r2SCAN+U and HSE06 predicts that CaBi2MnO6 (R3, rhombohedral) has a highest polar LO phonon frequency of 666 cm^-1.
DFT (r2SCAN) predicts that PtF4 (Fdd2) has a highest polar LO phonon frequency of 688 cm^-1.
DFT (r2SCAN) gives alpha-Li3BO3 a highest polar LO phonon frequency of 1406 cm^-1.
r2SCAN and r2SCAN+rVV10 gives Ca4SnSe5 (C2/m, monoclinic) a highest polar LO phonon frequency of 256 cm^-1.